{"formula": "CaAgGe2", "sg": "Pnma", "xc": "r2SCAN", "signed spin polarisation of the current (majority +, minority −) [%]": 0.00, "minimum plasma frequency over all directions [eV]": 2.03, "free-carrier plasma frequency along the direction where it is highest [eV]": 4.43, "resistivity × mean free path (ρλ) [10⁻¹⁶ Ω m²]": 28.4, "(ρλ)_min (best transport axis) [10⁻¹⁶ Ω m²]": 16.8, "highest ρλ among the transport axes [10⁻¹⁶ Ω m²]": 61.1}